DFT results

compound & space group & functional & electric field gradient V$_{zz}$ at In [×10²¹ V/m²] & In-site field-gradient asymmetry parameter & In NQCC (absolute value) [MHz] & highest In NQR frequency [MHz] \\
\hline
AuCa$_8$In$_2$ & #12 & DFT (r2SCAN) & -8.71 & 0.44 & 163 & 26.7 \\